Calculated properties

dysprosium chloride (DyCl$_3$) (C2/m) was studied in r2SCAN+rVV10, where its mass density equals 3.75 g/cm3 and its formation energy with respect to competing phases equals 37 meV atom⁻¹. As measured, it has a density of 3.6 g/cm³ (monoclinic, 298 K, air displacement).
Within r2SCAN+rVV10, tetragonal silicon disulfide is found to have an electron DOS mass of 0.50 m_0, an electron effective mass in the lightest direction of 0.38 m_0, an effective electron mass m$_n$* in the direction of largest mass of 0.58 m_0, a splitting between the lowest and next conduction bands at the conduction band minimum of 1.27 eV, a valence-band DOS effective mass of 3.08 m_0 and a m$_h$* along the lightest direction of 1.28 m_0.
Ba$_3$La$_2$Ge$_3$ (P6$_3$/mcm) was studied in r2SCAN, where its formation energy per atom equals -0.64 eV per atom.
Hf$_2$MgB$_6$ (R$\bar{3}$m) was studied in PBEsol, where its calculated bandgap equals 0.00 eV.
Within rev-vdW-DF2, NbMo2 (I4/mmm) is found to have a calculated bandgap of 0.00 eV.
Cu3Ge4As7 (C2) was studied in r2SCAN, where its formation energy per atom equals -0.05 eV per atom.
sodium tetrafluoroaurate (NaAuF$_4$) (I4/mcm) was studied in HSE06, where its formation energy per atom equals -1.78 eV per atom.
A 2D sheet of NbMoS$_4$ (Pmma) (2-layer slab) was studied in PBE+D3(BJ), where its cleavage energy equals 0.58 J/m2.
Within anisotropic Eliashberg theory in r2SCAN, Zr$_2$Al$_3$ (Fdd2) is found to have an anisotropic Eliashberg T$_c$ (r2SCAN) of 0.0 K.
LaPdCd (P$\bar{6}$2m) was studied in r2SCAN, where its plasma energy ħω_p (r2SCAN) equals 3.36 eV, its ρ(300 K) for 8 nm × 8 nm wire from r2SCAN equals 42.7 μΩ cm, its phonon contribution to the resistivity at 77 K (Ziman formula, r2SCAN meta-GGA) equals 11.18 μΩ cm, its temperature coefficient of the phonon-limited resistivity at 300 K in r2SCAN equals 0.34 % per K, its Drude transport lifetime τ$_{tr}$ at T = 300 K equals 8.3 fs and its ρ$_{max}$/ρ$_{min}$ over crystal directions in r2SCAN equals 1.9.
Within PBEsol, MgAgAs-type TiPtGe (at 6 GPa) is found to have a bulk modulus B of 196 GPa.
LaRh$_2$Si (Cmcm) was studied in r2SCAN, where its mass density equals 8.22 g/cm3, its formation energy with respect to competing phases equals -30 meV atom⁻¹, its cohesive energy per atom equals 5.94 eV per atom and its D(E$_F$) equals 0.40 per eV per atom.